Simulation summary

Ce2AcPt4 (Immm) by DFT-r2SCAN → Ac 5f electron count per atom (filled states) 0.4, band center ε_5f − EF of occupied Ac states -2.96 eV, Pt 5d electron count per atom (filled states) 8.9, band center ε_5d − EF of occupied Pt states -3.30 eV
PrAl₂Si₂ (P3̄m1, no. 164), (0001) face by DFT-r2SCAN → work function Φ 4.34 eV
Sc₈Fe₂Ga (C2/m, no. 12) by DFT-r2SCAN → average Bader volume of Sc 15.2 Å^3, average Bader volume of Fe 35.9 Å^3, average Bader volume of Ga 39.9 Å^3
Sc₂HfTiN₄ (P2/m, no. 10) by DFT-r2SCAN → Sc 3d partial density of states at the Fermi level per eV per Sc atom 0.26, Hf 5d partial density of states at the Fermi level per eV per Hf atom 0.31, Ti 3d partial density of states at the Fermi level per eV per Ti atom 1.01, N 2p partial density of states at the Fermi level per eV per N atom 0.084